Computed values

crystal, space group, theory, result
TaCo₂Cu, P4/mmm, DFT-LDA, cell volume (4 atoms) 46.32 Å³; volume per atom 11.58 Å³
Ba₂BiPaO₆, R-3, r²SCAN, cell volume (hexagonal axes) 523.8 Å³; number of formula units Z 3
CoZnO₂, P1, GGA-PBE, cell volume 96.56 Å³; number of formula units Z 2; volume per atom 12.07 Å³
LaY₃O₆, P3m1, SevenNet-0 (machine-learned potential), cell volume (Z = 1) 145.7 Å³
BaWF8, Pna21, r²SCAN, cell volume 572.8 Å³; number of formula units Z 4; volume per atom 14.32 Å³
ZrIn, P4/mmm, r²SCAN, cell volume 43.88 Å³; number of atoms in the cell 2
magnesium acetylide (MgC₂), C2/c, r²SCAN, cell volume (12 atoms) 192.0 Å³; volume per atom 16.00 Å³
Mg2ZnTe3, I-4m2, DFT-LDA, cell volume 365.5 Å³; number of atoms in the cell 12
ZnCd₂Hg₃S₃Te₃, Cm, DFT-LDA, cell volume 669.4 Å³; number of formula units Z 2
Cs2AgMnCl6, P42/mnm, GGA-PBE, cell volume 590.2 Å³; number of formula units Z 2
Y₂PBi, P4/nmm, PET-MAD-S 1.6 (machine-learned potential), cell volume 244.0 Å³; number of formula units Z 2; volume per atom 30.50 Å³
"beta-antimony(III,V) oxide", C2/c, PET-MAD-S 1.6 (machine-learned potential), cell volume 308.9 Å³; number of atoms in the cell 24
Cu₂AuCl₃, P-3m1, r²SCAN, cell volume (6 atoms) 107.3 Å³; volume per atom 17.88 Å³
HfTi₃N₄, Pm-3m, r2SCAN+D3(BJ), cell volume 79.96 Å³; number of atoms in the cell 8; volume per atom 9.995 Å³
Zn2SSe, P63mc, Stillinger-Weber (force field), cell volume 171.3 Å³; number of formula units Z 2
InAl₃P₂As₂, Cmm2, GGA-PBEsol, cell volume 364.7 Å³; number of formula units Z 2; volume per atom 22.79 Å³
lithium carbide (Li₂C₂), Immm, r²SCAN, cell volume (8 atoms) 93.28 Å³
BaAg₂ZnPb, Imm2, HISS, cell volume (10 atoms) 262.5 Å³
Sc₄Zr, I4/m, r2SCAN+D3(BJ)+SOC, cell volume (Z = 2) 238.2 Å³; volume per atom 23.82 Å³
silver iodate (AgIO₃), Pca2₁, HSEsol, cell volume 604.4 Å³; number of formula units Z 8
SrCaPtAu, C2, optPBE-vdW, cell volume (8 atoms) 211.5 Å³
La₂Sc₂O₅, Imma, r²SCAN, cell volume (36 atoms) 523.8 Å³
Y2Pt4CuSi3, P-4m2, r²SCAN, cell volume 171.8 Å³; number of atoms in the cell 10
titanium mononitride (TiN), P-6m2, TPSS, cell volume (2 atoms) 19.66 Å³; volume per atom 9.828 Å³